Crystal & Symmetry & Case & Method & Calculated band gap [eV] & experiment \\
\hline
V$_4$MoAl & P4/mmm & - & WC & 0.00 & - \\
Ag$_2$VPO$_6$ & C2/m & +2% biaxial strain in the (010) plane, other dimensions held & DD-r²SCANH & 4.06 & - \\
Bi$_2$Sb$_3$GaTe$_9$ & Cm & two-dimensional crystal, 2 layers & r²SCAN+D4 & 0.34 & - \\
Ac2PuO6 & P-3m1 & - & r²SCAN & 0.43 & - \\
CaYPt$_2$Ga & Imm2 & - & r²SCAN-L & 0.00 & - \\
WMoSSe$_2$Te & P3m1 & - & HSE06+D3(BJ) & 0.00 & - \\
Co$_4$AgCu & Amm2 & - & HSE & 0.00 & - \\
orthorhombic sodium tantalate & Pnma & - & G0W0 with spin-orbit coupling & 4.51 & band gap = 4.0 eV (perovskite, powder, solid-state synthesis at 850 °C) \\